DFT results

## cubic TaMoW₂ (Fm3̄m)
vdW-DF2 results
remark: without LO-TO splitting
top zone-centre optical mode: 202 cm^-1

## monoclinic Ca₂Au₃Zn₂ (C2/m)
DFT (r2SCAN) results
ε_2 at 0.5 eV excluding the intraband (Drude) term: 78
ε_2 at 0.75 eV excluding the intraband (Drude) term: 50
ε_2 at 1 eV excluding the intraband (Drude) term: 29
ε_2 at 1.25 eV excluding the intraband (Drude) term: 20
ε_2 at 1.5 eV excluding the intraband (Drude) term: 19
ε_2 at 2 eV excluding the intraband (Drude) term: 13

## monoclinic NaCu₂(SeO₄)₂(OH)₂ (C2/m)
DFT (r2SCAN) results
largest phonon frequency in the Brillouin zone: 3486 cm^-1
ω_LO,max at Γ: 3486 cm^-1
centroid of the phonon DOS: 534 cm^-1
Debye temperature θ_D from the average phonon frequency: 1024 K
largest phonon band gap: 2306 cm^-1
zero-point energy correction: 99.2 meV per atom

## RbCaH2F (P4/mmm), -0.8% uniaxial strain along [100]
DFT (LDA) results
average high-frequency dielectric constant: 2.932
long-wavelength refractive index n_∞ averaged over polarisation directions: 1.712

## tetragonal AgGaGeO₄ (112) surface (I4̄), terminated by half a layer of O, with 2 O and AgGaGe beneath, from the bulk band edges
hybrid DFT (HSE06) results
surface electron affinity χ: 5.36 eV

## monoclinic Co₂SnAs (P2₁/c), tin-119 Mössbauer spectra
DFT (r2SCAN) results
Sn IS vs. CaSnO₃ or SnO₂: 1.77 mm/s
nuclear quadrupole splitting of Sn: 0.95 mm/s
EFG tensor eigenvalue V_zz for Sn: -10.5 ×10²¹ V/m²
tin electric field gradient (EFG) asymmetry parameter: 0.79

## Na3V(AsO4)(CO3) (P21/m)
r2SCAN+U results
NN C–O separation: 1.28 angstrom
NN As–O separation: 1.68 angstrom
NN V–O separation: 2.10 angstrom
NN Na–O separation: 2.30 angstrom

## L12 CrPt₃ (111) surface (Pm3̄m), film 6.7 angstroms in thickness
DFT-PBEsol results
theoretical band gap: 0.00 eV

## orthorhombic Y₂PtAg₃ (Pmm2)
DFT (r2SCAN) results
L*: 81
colour parameter a*: 2
color parameter b*: 16
colour coordinate C* (CIELAB): 16

## tetragonal YAg₂Zn₂V₃O₁₂ (I4₁/acd)
DFT (r2SCAN) results
magnetic moment per atom: 0.00 μB/atom

## rhombohedral Pd₃Se₂ (R32)
DFT (r2SCAN) results
electron occupation of the 4d subshell per palladium atom: 9.1
occupied Pd 4d band centre relative to E_F: -2.98 eV
electron occupation of the 4p subshell per selenium atom: 4.3
occupied Se 4p band centre relative to E_F: -4.46 eV

## cubic Pr₃Ni₆Si₂ (310) surface (Im3̄m), treated as non-magnetic
DFT (r2SCAN) results
surface energy: 1.39 J/m²

## FrNa2LiCu2P2 (C2/m), at 3 GPa
hybrid DFT (HSE06) results
theoretical band gap: 1.03 eV

## ZrTaAs (Pnma)
DFT (r2SCAN) results
worst-axis resistivity scaling figure of merit ρ_0 × λ: 27.5 ×10⁻¹⁶ Ω m²

## Cd2Hg3Te5 (I-4m2)
PET-OMat-S+D3(BJ) (machine-learned potential) results
G_VRH: 11.77 GPa
Hill-averaged Young's modulus: 32.11 GPa
elastic stiffness coefficient c11: 59.83 GPa
elastic stiffness coefficient c12: 23.27 GPa
elastic stiffness coefficient c13: 35.05 GPa
elastic stiffness coefficient c33: 47.11 GPa

## beta-CoB₄O₇, absolute temperature 600 K
r2SCAN+U results
frequency below which phonons contribute 50% of κ_L in 100 nm grains: 141 cm^-1
frequency below which phonons contribute 90% of κ_L in 100 nm grains: 638 cm^-1

## tetragonal NiCo₂F₆ (P4₂/mnm)
r2SCAN+U results
√⟨u²⟩ per Cartesian component for Ni at 0 K: 0.040 angstrom
√⟨u²⟩ per Cartesian component for Co at 0 K: 0.041 angstrom
√⟨u²⟩ per Cartesian component for F at 0 K: 0.062 angstrom

## Im-3m W(110) on Pnnm OsP2(001)
r2SCAN+rVV10 results
shortest nearest-neighbour distance across the interface: 2.49 angstrom
interface dipole Δ: -0.03 eV

## tetragonal FeVAsO₆ (P4₂nm), absolute temperature 300 K
r2SCAN+U results
lattice thermal conductivity κ_L: 13 W/(m·K)
κ_lat without phonon-isotope scattering: 13 W/(m·K)
phonon thermal conductivity for a grain size of 100 nm: 8.4 W/(m·K)
lattice component of thermal diffusivity: 4.4 mm²/s
constant-volume volumetric heat capacity ρc_v: 3.03 MJ/(m³ K)
heat-capacity-weighted anharmonic phonon linewidth as a percentage of frequency: 1.6

## orthorhombic Lu(OH)₂Cl (Pnma)
r2SCAN+rVV10 results
ΔE_hull: 0.0 meV per atom
cohesive energy E_c: 5.03 eV/atom
crystal density: 6.03 g/cc

## tetragonal ZrPt₆Cd (P4/mmm)
DFT (r2SCAN) results
mean atoms-in-molecules (AIM) charge on Zr: 1.96 e
mean atoms-in-molecules (AIM) charge on Pt: -0.45 e
mean atoms-in-molecules (AIM) charge on Cd: 0.73 e

## tetragonal GeTa₂C₂Sn (I4̄m2)
HISS results
lowest zone-center optical phonon frequency (negative if imaginary): -94.00 cm^-1

## NbW2MoS8 (P3m1), +1.2% uniaxial strain along [1-100]
GFN1-xTB (tight binding) results
remark: doubtful: it relaxed to a cell whose proportions differ from the given one's by over 8%
density of states within about 0.4 eV of the Fermi energy: 0.263 states/eV per atom
elastic strain energy: 1.202 meV per atom
axial stress under uniaxial loading (tensile positive): 1.805 GPa

## hashemite (BaCrO₄)
DFT (r2SCAN) results
modulus of elasticity in shear: 13.2 GPa
elastic modulus: 36.7 GPa
Poisson's ratio σ: 0.39
crystal density: 4.55 g/cc
B: 53.9 GPa
universal anisotropy index (5G_V/G_R + K_V/K_R − 6): 12
experiment: density = 4.498 g/cm³ (293 K), bulk modulus = 53 GPa